DFT results

At the r²SCAN level, hexagonal TiMoGaC (space group P63mc) shows an energy above hull (E_hull) of 18 meV atom⁻¹, an atomization energy per atom of 5.76 eV per atom, an electronic density of states at the Fermi level N(EF) of 0.41 per eV per atom, a Sommerfeld constant without mass enhancement of 3.92 mJ/(mol K²) and a volumetric mass density of 7.06 g/cc.

At the r²SCAN level, tetragonal MgCoPd6 (space group P4/mmm) shows an energy above hull (E_hull) of 33 meV atom⁻¹, an atomization energy per atom of 4.10 eV per atom, an electronic density of states at the Fermi level N(EF) of 1.02 per eV per atom, a Sommerfeld constant without mass enhancement of 19.20 mJ/(mol K²) and a volumetric mass density of 10.19 g/cc.

At the PBEsol+DMFT level, AgRu (space group P4/mmm) shows a Sommerfeld coefficient γ of 8.982 mJ/(mol K²).

According to PBEsol+DMFT, monoclinic Pt10NiPd (space group Cm) has a Sommerfeld coefficient γ of 62.16 mJ/(mol K²).